Computed values

| Compound | Symmetry | Case | Functional | Remark | Result | measured |
|---|---|---|---|---|---|---|
| C$_6$H$_{18}$Cl$_2$N$_{18}$O$_4$Zn | P3 | - | r2SCAN meta-GGA | - | r2SCAN-calculated gap in the absence of spin-orbit effects 4.82 eV | - |
| BaZn$_2$(PO$_4$)$_2$ | P2$_1$/c | - | r2SCAN meta-GGA | - | ΔE$_{hull}$ 0.0 meV/atom; atomisation energy per atom 5.16 eV/atom; density 3.96 g/cc | - |
| ZnInGaO$_4$ (zinc indium gallium oxide) | R3m | O vacancy defect (Vac$_{\mathrm{O}}$), 3a (0, 0, 0.36) | r²SCAN with HSE06 band edges | further charges may be stable | charge-state transition level (0/2+) referenced to the VBM 2.68 eV; charge-state transition level (0/2+) under the CBM 0.33 eV | - |
| CeNi$_2$B$_2$C | I4/mmm | - | r2SCAN meta-GGA | - | real part of the dielectric function at 633 nm 3.8; optical dielectric constant (imaginary part, 633 nm) 22 | - |
| Mg on CdS(10-10) | - | - | r²SCAN with HSE06 band edges | this method failed a lab check: a barrier's change between two contacts on one III–V crystal; this method failed a lab check: a barrier's change between two nitrides or other such compounds on Si or Ge | Schottky barrier to the conduction band -0.109 eV; Schottky barrier to the valence band 2.27 eV | - |
| MnAlF$_5$ (manganese aluminum fluoride) | C2/c | - | r²SCAN+U | - | magnetic ordering temperature in the mean-field approximation 5.3 K; θ$_{CW}$ -6.5 K; energy width of the spin-wave spectrum 0.60 meV; maximum spin wave speed c$_{max}$ 0.31 km s⁻¹; slowest magnon speed 0.02 km s⁻¹ | MnAlF5 (Ama2): Curie-Weiss temperature -6 K (magnetic susceptibility) |
| intermetallic SrIr | R$\bar{3}$m | - | r²SCAN+rVV10 | - | formation energy from the elements -0.26 eV/atom | - |
| K2B4O7 | P-1 | - | r2SCAN meta-GGA | - | avg. Bader vol. (K) 19.8 Å3; avg. Bader vol. (B) 1.4 Å3; avg. Bader vol. (O) 15.4 Å3 | - |